At the rev-vdW-DF2 level, rhombohedral BiAsSe₃ [R3m, rhombohedral] shows an isolated-layer ionization energy IE (work function if metallic) of 5.91 eV, a total magnetic moment per area of an isolated single layer of 0 μB per nm², a calculated monolayer Eg,dir − Eg of 0.44 eV and a calculated bandgap difference ΔEg (isolated layer minus bulk crystal) of 0.46 eV. According to r²SCAN+rVV10, Th4Si3Cl2 [P-3m1] has an isolated-layer ionization energy IE (work function if metallic) of 3.53 eV, a vacuum level offset ΔE_vac between the two sides of an isolated layer of 0.00 eV, a calculated bandgap difference ΔEg (isolated layer minus bulk crystal) of 0.00 eV and a total magnetic moment per area of an isolated single layer of 0 μB per nm².